At the DFT (r2SCAN) level, SrAgGa2Ge in Imm2 shows an energy above hull of 5 meV/atom, a cohesive energy of 3.26 eV/atom, a states at Fermi level of 0.23 per eV per atom, an unenhanced Sommerfeld coefficient of 2.75 mJ/(mol K²) and a density of 6.38 g/cm³. At the DFT (r2SCAN) level, Sc5Se4 in I4/m shows an energy above hull of 121 meV/atom, a cohesive energy of 4.87 eV/atom, a states at Fermi level of 0.67 per eV per atom, an unenhanced Sommerfeld coefficient of 14.22 mJ/(mol K²) and a density of 4.29 g/cm³.